DFT results

## AcAuSn in P63mc
r²SCAN results
unit cell volume: 174.1 Å³
number of formula units Z: 2
volume per atom: 29.02 Å³

## Te₂O₂SeS in Pm, No. 6
r2SCAN+D3(BJ) results
unit cell volume (Z = 1): 117.8 Å³